DFT results

Calculations on LiPt$_2$H$_6$ [Fm$\bar{3}$m] (compare: mixture) with BEEF-vdW against the same mixture yield a formation energy from competing phases (BEEF-vdW) of 76 meV atom⁻¹.